First-principles data

DFT (r2SCAN) gives AlGaCaGe (space group P-3m1) a unit cell volume (Z = 2) of 176.5 Å³.
PET-MAD-S 1.6 (machine-learned potential) predicts that antiperovskite InSc3N has a unit cell volume (Z = 1) of 88.31 Å³ and a volume per atom of 17.66 Å³.
DFT (r2SCAN) gives Cu4MgCaSr2P4 (space group C2/m) a volume of the conventional unit cell (Z = 2) of 448.7 Å³.
optB86b-vdW gives AuPd6Pt (space group Fm-3m) a volume of the unit cell of 487.1 Å³, a number of atoms in the cell of 32 and a volume per atom of 15.22 Å³.